Calculated properties

Formula & Symmetry & System & Method & Remark & Result \\
\hline
RbGaCr$_{2}$O$_{8}$ & C2/m & - & HSE06 hybrid DFT & - & calculated band gap 3.8 eV \\
Mg$_{2}$NbN$_{3}$ & C2/c & V$_{\mathrm{Nb}}$ defect & r²SCAN with HSE06 band edges & further charges may be stable & no. of unpaired e⁻ (charge +3) 0.00; no. of unpaired e⁻ (charge +1) 0.00; no. of unpaired e⁻ (charge -4) 1; no. of unpaired e⁻ (charge -5) 0.00 \\
MoSi & P2$_{1}$3 & - & r2SCAN meta-GGA & - & unscreened Drude ħω_p 3.85 eV; lowest plasmon excitation energy 21.70 eV; solar energy absorption of an opaque layer 46 %; daylight transmission at 10 nm thickness 29 %; average interband dielectric loss factor ε″ over the 800–2500 nm band 36 \\
CaY$_{3}$Rh$_{4}$ & P4/mmm & - & r2SCAN meta-GGA & - & calcium 3d density of states at the Fermi energy per eV per calcium atom 0.16; yttrium 4d density of states at the Fermi energy per eV per yttrium atom 0.33; rhodium 4d density of states at the Fermi energy per eV per rhodium atom 0.30 \\